MnPdSeS3 (Cm), +0.8% uniaxial strain along [010] by r²SCAN+rVV10 => longest distance from Pd to its first shell of neighbours 2.497 Å, mean transverse strain -0.441 %